r2SCAN predicts that thallium hexafluorogermanate (P3̄m1, no. 164) has a field gradient Vzz (Tl) of 3.19 ×10²¹ V/m², a field gradient's asymmetry (Tl) of 0.00, a field gradient Vzz (Ge) of 0.84 ×10²¹ V/m², a field gradient's asymmetry (Ge) of 0.00, a quadrupole coupling size (Ge) of 3.98 MHz and a highest NQR line (Ge) of 0.663 MHz.
r²SCAN + spin-orbit coupling predicts that conduction-band electrons in Sr₂Sn(Se₄)(OH)₆·6H₂O (P1̄, no. 2) (remark: The undoped crystal's own electrons and holes change the coefficient by 10 μV/K or more up to 10¹⁹ per cm³ at 900 K, and the second set's often at heavier doping and lower temperature too. Those values hang on the gap, and on giving electrons and holes the same relaxation time. r2SCAN usually makes a gap too narrow. HSE06 gives these bands a gap of 1.45 eV) has a highest power factor over relaxation time (300 K) of 8.7 ×10¹⁰ W/(m K² s), a highest power factor over relaxation time (600 K) of 19 ×10¹⁰ W/(m K² s) and a highest power factor over relaxation time (900 K) of 28 ×10¹⁰ W/(m K² s).
HSE06 gives Rb3SrPu2O9 (Cm) a calculated band gap of 2.42 eV.
r²SCAN+SOC gives Ti₃C₂ (P3̄m1, no. 164) an energy of formation of -0.90 eV per atom.
HSE06 gives SrAu₂S₄ (I4₁/a, no. 88) a calculated band gap of 1.57 eV.
r2SCAN gives ZrNbAu₂Ge₄ (P4mm, no. 99) a unscreened plasma energy of free electrons of 3.05 eV, a least unscreened plasma energy over polarisations of 2.16 eV, a lowest plasmon of 16.79 eV, a sunlight absorbed by an opaque piece of 41 %, a daylight through a 10 nm film of 15 % and a width of hyperbolic range of 0.00 eV.
r²SCAN+U predicts that Sr2NiTeO6 (P21/c) has an electron density of states mass of 0.42 m_e, an effective density of conduction states at 300 K of 6.8e+18 per cm³, a distance to the next conduction band of its spin of 0.23 eV, a hole mass of 1.8 m_e, a hole density of states mass of 2.5 m_e and an effective density of valence states at 300 K of 9.7e+19 per cm³.
r2SCAN gives La₃Cu₄Ga₄ (Immm, no. 71) a nearest neighbours (Cu–Ga) of 2.45 Å and a nearest neighbours (La–Cu) of 3.22 Å.